Compound & Symmetry & experiment & Theory & Constant-volume heat capacity (Cv, 50 K) [J/(mol K)] & Constant-volume heat capacity (Cv, 100 K) [J/(mol K)] & Constant-volume heat capacity (Cv, 200 K) [J/(mol K)] & Constant-volume heat capacity (Cv, 298 K) [J/(mol K)] & Constant-volume heat capacity (Cv, 600 K) [J/(mol K)] & Constant-volume heat capacity (Cv, 1000 K) [J/(mol K)] \\
\hline
4H-silver (Ag) & - & Ag (fcc, Fm-3m): heat capacity 25.3 J/(mol K) (298 K) & r²SCAN & 12.5 & 20.4 & 23.7 & 24.4 & 24.8 & 24.9 \\
Heusler YPd$_2$Pb & Fm$\bar{3}$m, no. 225 & - & r²SCAN & 60.4 & 85.6 & 95.6 & 98.0 & 99.2 & 99.6 \\
orthorhombic samarium manganite (SmMnO3) & - & - & r²SCAN+U & 14.0 & 39.5 & 79.5 & 99.0 & 117.0 & 122.0 \\
spinel Er$_2$MgSe$_4$ & - & - & r²SCAN+rVV10 & 63.7 & 122.5 & 157.5 & 166.6 & 172.2 & 173.6 \\
YbRu2P2 & I4/mmm & - & r²SCAN & 26.0 & 60.5 & 98.0 & 111.0 & 121.0 & 123.5 \\
CdThMo$_3$O$_{12}$ & P6$_3$/m, no. 176 & - & r²SCAN & 76 & 168 & 269 & 320 & 386 & 410 \\
K$_2$CdCr$_2$O$_8$·2H$_2$O & P$\bar{1}$, no. 2 & - & r²SCAN & 80 & 163 & 256 & 310 & 388 & 424 \\
potassium phosphate tribasic (K3PO4) & Pnma, no. 62 & heat capacity 164.85 J/(mol K) (298.15 K) & r²SCAN & 45.6 & 92.8 & 132.0 & 152.8 & 181.6 & 192.0 \\
Li2PO2N & Cmc21 & - & r²SCAN & 5.4 & 23.4 & 65.4 & 93.0 & 128.4 & 141.0 \\
α-pentatantalum trisilicide (Ta5Si3) & I4/mcm, no. 140 & heat capacity 181.34 J/(mol K) (298.15 K) & r²SCAN & 42.4 & 100.8 & 155.2 & 176.0 & 192.8 & 196.8 \\
MgFeSn$_2$O$_6$ & P1, no. 1 & - & r²SCAN+U & 21 & 68 & 148 & 190 & 232 & 243 \\
BaIn$_4$ & I4/mmm, no. 139 & - & r²SCAN & 76.0 & 107.5 & 120.0 & 122.5 & 124.0 & 124.5 \\
BaRuTeO$_6$ & P312, no. 149 & - & r²SCAN & 34.2 & 74.7 & 135.0 & 170.1 & 207.9 & 217.8 \\
MnV$_2$O$_5$ & Cmcm, no. 63 & - & r²SCAN+U & 13.6 & 52.8 & 116.8 & 150.4 & 184.0 & 193.6 \\
Fe$_6$GaGe & P4/mmm, no. 123 & - & r²SCAN & 30.4 & 103.2 & 165.6 & 183.2 & 195.2 & 197.6 \\
ordered CaSe$_{0.5}$S$_{0.5}$ & P4/mmm, no. 123 & - & r²SCAN & 11.4 & 30.4 & 43.6 & 46.8 & 49.2 & 49.6 \\
HfFe4Al8 & I4/mmm & - & r²SCAN & 35 & 127 & 242 & 282 & 313 & 320 \\
LiPdGaF$_6$ & P$\bar{3}$1c, no. 163 & - & r²SCAN & 27.9 & 81.0 & 153.9 & 186.3 & 213.3 & 220.5 \\
AgInGeTe$_4$ & I$\bar{4}$, no. 82 & - & r²SCAN+rVV10 & 88.9 & 137.2 & 163.1 & 169.4 & 172.9 & 174.3 \\
Ag$_4$SnP$_{10}$ & R3m, no. 160 & - & r²SCAN & 96 & 183 & 284 & 326 & 360 & 369 \\
potassium monophosphide (KP) & P2$_1$2$_1$2$_1$, no. 19 & - & r²SCAN+rVV10 & 15.8 & 31.0 & 42.6 & 46.2 & 49.0 & 49.6 \\
NaVO$_2$F$_2$ & P2$_1$, no. 4 & - & r²SCAN & 21.6 & 55.8 & 97.8 & 117.6 & 138.6 & 145.2 \\
CrTiSbO6 & P42nm & - & r²SCAN+U & 11.7 & 48.6 & 118.8 & 160.2 & 204.3 & 216.9 \\
tolbachite (copper(II) chloride) (CuCl2) & - & heat capacity 71.88 J/(mol K) (298 K) & r²SCAN+rVV10 & 23.4 & 45.3 & 63.9 & 69.3 & 73.5 & 74.4 \\